Calculations on tetragonal Sc2Ni2Rh4B (scandium nickel rhodium boride) (I4/mmm) with r2SCAN yield a Sc 3d contribution to N(E_F) in states per eV per Sc atom of 0.18, a Ni 3d contribution to N(E_F) in states per eV per Ni atom of 0.52, a Rh 4d contribution to N(E_F) in states per eV per Rh atom of 0.45 and a B 2p contribution to N(E_F) in states per eV per B atom of 0.12.

With r2SCAN, we obtain for hexagonal HfNiP (hafnium nickel phosphide) (P6_3/mmc) a Hf 5d contribution to N(E_F) in states per eV per Hf atom of 0.83, a Ni 3d contribution to N(E_F) in states per eV per Ni atom of 0.46 and a P 3p contribution to N(E_F) in states per eV per P atom of 0.096.

Calculations on orthorhombic Sc2GeSe (Pmmn) with r2SCAN yield a Sc 3d contribution to N(E_F) in states per eV per Sc atom of 0.19, a Ge 4s contribution to N(E_F) in states per eV per Ge atom of 0.001, a Ge 4p contribution to N(E_F) in states per eV per Ge atom of 0.15 and a Se 4p contribution to N(E_F) in states per eV per Se atom of 0.045.

Calculations on tetragonal intermetallic Sr2Pd3AgZn4 (P-4m2) with r2SCAN yield a Sr 4d contribution to N(E_F) in states per eV per Sr atom of 0.48, a Pd 4d contribution to N(E_F) in states per eV per Pd atom of 0.15, an Ag 4d contribution to N(E_F) in states per eV per Ag atom of 0.043 and a Zn 3d contribution to N(E_F) in states per eV per Zn atom of 0.007.

With r2SCAN, we obtain for monoclinic La2CoSi2 (lanthanum cobalt silicide) (C2/m) a La 5d contribution to N(E_F) in states per eV per La atom of 0.35, a La 4f contribution to N(E_F) in states per eV per La atom of 0.041, a Co 3d contribution to N(E_F) in states per eV per Co atom of 0.47 and a Si 3p contribution to N(E_F) in states per eV per Si atom of 0.17.

With r2SCAN, we obtain for tetragonal Ba9In4H (barium indium hydride) (I4/m) a Ba 5d contribution to N(E_F) in states per eV per Ba atom of 0.85, an In 5s contribution to N(E_F) in states per eV per In atom of 0.027, an In 5p contribution to N(E_F) in states per eV per In atom of 1.86 and a H 1s contribution to N(E_F) in states per eV per H atom of 0.015.

With r2SCAN, we obtain for tetragonal intermetallic Mn3PdPt12 (P4/mmm) a Mn 3d contribution to N(E_F) in states per eV per Mn atom of 0.16, a Pd 4d contribution to N(E_F) in states per eV per Pd atom of 0.68 and a Pt 5d contribution to N(E_F) in states per eV per Pt atom of 0.80.

Calculations on trigonal intermetallic CaTiPt2Ga2 (P-3m1) with r2SCAN yield a Ca 3d contribution to N(E_F) in states per eV per Ca atom of 0.20, a Ti 3d contribution to N(E_F) in states per eV per Ti atom of 1.19, a Pt 5d contribution to N(E_F) in states per eV per Pt atom of 0.29, a Ga 4s contribution to N(E_F) in states per eV per Ga atom of 0.015 and a Ga 4p contribution to N(E_F) in states per eV per Ga atom of 0.50.

With r2SCAN, we obtain for tetragonal intermetallic Ti4Fe3Pt (P4/mmm) a Ti 3d contribution to N(E_F) in states per eV per Ti atom of 0.50, a Fe 3d contribution to N(E_F) in states per eV per Fe atom of 0.42 and a Pt 5d contribution to N(E_F) in states per eV per Pt atom of 0.23.

Calculations on Ag4Se2S (C2/m) with r2SCAN yield an Ag 4d contribution to N(E_F) in states per eV per Ag atom of 0.049, a Se 4p contribution to N(E_F) in states per eV per Se atom of 0.25 and a S 3p contribution to N(E_F) in states per eV per S atom of 0.19.

Calculations on TiFeSi (Pnma) with r2SCAN yield a Ti 3d contribution to N(E_F) in states per eV per Ti atom of 0.36, a Fe 3d contribution to N(E_F) in states per eV per Fe atom of 0.31 and a Si 3p contribution to N(E_F) in states per eV per Si atom of 0.055.

With r2SCAN, we obtain for monoclinic HfZrTiNi3PdAs4 (Pm) a Hf 5d contribution to N(E_F) in states per eV per Hf atom of 0.21, a Zr 4d contribution to N(E_F) in states per eV per Zr atom of 0.28, a Ti 3d contribution to N(E_F) in states per eV per Ti atom of 0.52, a Ni 3d contribution to N(E_F) in states per eV per Ni atom of 0.19, a Pd 4d contribution to N(E_F) in states per eV per Pd atom of 0.079 and an As 4s contribution to N(E_F) in states per eV per As atom of 0.006.